r2SCAN+rVV10 run on Ba2CuO2At (Pmmn, orthorhombic) finished: net magnetic moment = 0.00 μB/formula unit
DFT (r2SCAN) run on IrGaGe (F-43m, cubic) finished: net magnetic moment = 0.00 μB/formula unit